Calculations on Ca1 Co1 N1 (space group #131) (j: 0.3, double counting: fixed, bands: pbesol, kelvin: 600) with PBEsol+DMFT at 600 K with J = 0.3 eV and a fixed double counting yield a proportion of states on the magnetic ions at the poorer edge of the DMFT band gap, defined as 0 if the gap is absent or set by a broad band of 0.00 %. With r²SCAN+DMFT at 600 K with a fixed double counting, we obtain for Fe6 Ti2 W5 (space group #166) (double counting: fixed, bands: r2scan, kelvin: 600) a proportion of states on the magnetic ions at the poorer edge of the DMFT band gap, defined as 0 if the gap is absent or set by a broad band of 0.00 %. With PBEsol+DMFT at 600 K with a fixed double counting, we obtain for L12 Fe<sub>3</sub>Ga (space group #221) (double counting: fixed, bands: pbesol, kelvin: 600) a proportion of states on the magnetic ions at the poorer edge of the DMFT band gap, defined as 0 if the gap is absent or set by a broad band of 0.00 % and a DMFT lasting moment m averaged over the Fe sites of 1.75 μB. Calculations on Ba1 K1 Mo1 Nb1 O6 (space group #215) (double counting: following, bands: r2scan, kelvin: 600) with r²SCAN+DMFT at 600 K yield a proportion of states on the magnetic ions at the poorer edge of the DMFT band gap, defined as 0 if the gap is absent or set by a broad band of 0.00 %. Calculations on B1 Fe1 Nb1 (space group #189) (j: 1.0, double counting: fixed, bands: pbesol, kelvin: 600) with PBEsol+DMFT at 600 K with J = 1 eV and a fixed double counting yield a proportion of states on the magnetic ions at the poorer edge of the DMFT band gap, defined as 0 if the gap is absent or set by a broad band of 0.00 %. Calculations on Co4 Mg1 Ni1 Si2 (space group #123) (double counting: fixed, bands: pbesol, kelvin: 600) with PBEsol+DMFT at 600 K with a fixed double counting yield a proportion of states on the magnetic ions at the poorer edge of the DMFT band gap, defined as 0 if the gap is absent or set by a broad band of 0.00 %. With PBEsol+DMFT at 600 K with a fixed double counting, we obtain for Al3 Mn2 Si2 (space group #139) (double counting: fixed, bands: pbesol, kelvin: 600) a proportion of states on the magnetic ions at the poorer edge of the DMFT band gap, defined as 0 if the gap is absent or set by a broad band of 0.00 %. Calculations on Al1 B2 Mo1 O6 (space group #155) with r²SCAN+DMFT at 600 K yield a proportion of states on the magnetic ions at the poorer edge of the DMFT band gap, defined as 0 if the gap is absent or set by a broad band of 87 %. Calculations on C2 Fe1 Hf2 (space group #139) (double counting: fixed, bands: pbesol, kelvin: 600) with PBEsol+DMFT at 600 K with a fixed double counting yield a proportion of states on the magnetic ions at the poorer edge of the DMFT band gap, defined as 0 if the gap is absent or set by a broad band of 0.00 %. Calculations on Fe6 Sc3 Si2 Y1 (space group #156) (double counting: fixed, bands: pbesol, kelvin: 600) with PBEsol+DMFT at 600 K with a fixed double counting yield a proportion of states on the magnetic ions at the poorer edge of the DMFT band gap, defined as 0 if the gap is absent or set by a broad band of 0.00 %. With r²SCAN+DMFT at 600 K, we obtain for Li1 O4 P1 V1 (space group #62) (double counting: following, bands: r2scan, kelvin: 600) a proportion of states on the magnetic ions at the poorer edge of the DMFT band gap, defined as 0 if the gap is absent or set by a broad band of 0.00 %. Calculations on Co2 Fe7 (space group #164) with r²SCAN+DMFT at 600 K with a fixed double counting yield a proportion of states on the magnetic ions at the poorer edge of the DMFT band gap, defined as 0 if the gap is absent or set by a broad band of 0.00 % and a DMFT lasting moment m averaged over the Fe sites of 1.88 μB. With r²SCAN+DMFT at 600 K, we obtain for CuB2O4 (space group I-4) (double counting: following, bands: r2scan, kelvin: 600) a proportion of states on the magnetic ions at the poorer edge of the DMFT band gap, defined as 0 if the gap is absent or set by a broad band of 77 %. With PBEsol+DMFT at 600 K with a fixed double counting, we obtain for Fe1 Zn1 (space group #123) a proportion of states on the magnetic ions at the poorer edge of the DMFT band gap, defined as 0 if the gap is absent or set by a broad band of 0.00 %. With PBEsol+DMFT at 600 K with a fixed double counting, we obtain for Mg2 Ni1 Pr1 (space group #63) (double counting: fixed, bands: pbesol, kelvin: 600) (remark: 4f levels left out) a proportion of states on the magnetic ions at the poorer edge of the DMFT band gap, defined as 0 if the gap is absent or set by a broad band of 0.00 %. With PBEsol+DMFT at 300 K with a fixed double counting, we obtain for C2 Fe4 Ge1 Lu2 Si1 (space group #38) (double counting: fixed, bands: pbesol, kelvin: 300) a proportion of states on the magnetic ions at the poorer edge of the DMFT band gap, defined as 0 if the gap is absent or set by a broad band of 0.00 %.